Computed values

At the BLYP level, SrCu₄Ag (F4̄3m, no. 216) shows a computed band-gap energy of 0.00 eV.
According to DFT (LDA), InSnSb (F4̄3m, no. 216) has a lowest Γ-point phonon frequency excluding acoustic modes (imaginary reported as negative) of 72.13 1/cm.
According to PBE+U, FeGe(OH)₆ (P1, no. 1) (remark: in the model cell's axes, which needn't be the real crystal's) has an elastic stiffness c11 of 142 GPa, an elastic stiffness c12 of 34.4 GPa, an elastic stiffness c13 of 36.6 GPa, an elastic stiffness c33 of 154 GPa, an elastic stiffness c44 of 36.1 GPa and an elastic stiffness c66 of 39.5 GPa.
At the rev-vdW-DF2 level, Ru2AuGa4 (I4/mmm) shows a DOS within ~0.2 eV of EF of 0.516 states/eV per atom.
According to DFT-r2SCAN, the beryllium–lithium complex (Be_Ga–Li_Ga) in wurtzite GaN (P6₃mc, no. 186) (remark: the host may rearrange around Be_Ga–Li_Ga(0)) has a metastable ε(-/0) − Ev of 0.23 eV.
According to DFT-r2SCAN, YAgZn₄ (F4̄3m, no. 216) has a NN Zn–Zn separation of 2.62 Å, a closest Ag–Zn contact distance of 3.08 Å and a closest Y–Zn contact distance of 3.08 Å.
According to r2SCAN+rVV10, hexagonal AuSn(101̄1) on an orthorhombic Ca₂Ge(100) substrate has a shortest nearest-neighbour distance across the interface of 2.52 Å.
According to DFT-r2SCAN, UNi2 (P63/mmc) has an intraband plasma frequency of 1.37 eV, an RMS Fermi velocity of 1.04 ×10⁵ m/s, a bulk resistivity × electron mean free path of 31.4 ×10⁻¹⁶ Ω m², a lowest Drude plasma frequency of 1.32 eV, a largest principal plasma frequency of 1.40 eV and a ρλ product along the best axis of 29.5 ×10⁻¹⁶ Ω m².
According to r2SCAN+rVV10, Cs₃Ca₂PaS₆ (C2/m, no. 12) has an average volume of cesium atoms by Bader partitioning of 35.7 Å^3, an average volume of calcium atoms by Bader partitioning of 13.7 Å^3, an average volume of protactinium atoms by Bader partitioning of 18.8 Å^3 and an average volume of sulfur atoms by Bader partitioning of 33.2 Å^3.
According to DFT-PBEsol, Fe₂InTaO₆ (R3, no. 146) has an average volume per atom of 11.2 Å^3/atom.
According to DFT-HSE06, NiSeO₄ (Pmn2₁, no. 31) has a computed band-gap energy of 4.69 eV.
At the DFT-r2SCAN level, SrPa₂N₄ (Cmcm, no. 63) shows an electron effective mass mn* (density of states) of 1.2 m0, a conduction-band effective DOS at 300 K of 3.5e+19 cm⁻³, an energy offset of the second conduction band from the first of 0.21 eV, a valence-band hole effective mass of 1.3 m0, a m*_DOS,h of 1.8 m0 and a valence-band effective DOS at 300 K of 6.1e+19 cm⁻³.